Q: What does PBEsol give for SrBiO2Cl (Cmcm, no. 63)?
A: The cell volume V (20 atoms) is 390.9 Å³ and the volume per atom is 19.55 Å³.

Q: What does r2SCAN+rVV10 give for mascagnite (ammonium sulfate)?
A: The conventional cell volume (Z = 4) is 483.0 Å³ and the volume per atom is 8.050 Å³.